{"compound": "K2CrBr4", "space_group": "P4/mmm", "method": "r2SCAN+rVV10", "ρ [g cm⁻³]": 3.19, "formation energy with respect to competing phases [meV/atom]": 24, "crystal binding energy relative to isolated atoms [eV atom⁻¹]": 3.18}